First-principles data

| Crystal | Symmetry | Method | Result |
|---|---|---|---|
| Zr2Al3 | Fdd2 | r²SCAN | unit-cell volume (40 atoms) 744.4 Å³ |
| Ta₃GeSn₂ | P3m1 | GGA-PBE | unit-cell volume 138.7 Å³; number of formula units Z 1; volume per atom 23.11 Å³ |
| VGaC₂ | P6₃mc | GGA-PBEsol | unit-cell volume (Z = 2) 93.98 Å³ |
| CuLa₂CaBa | P4/mmm | optB88-vdW | unit-cell volume (Z = 1) 188.0 Å³ |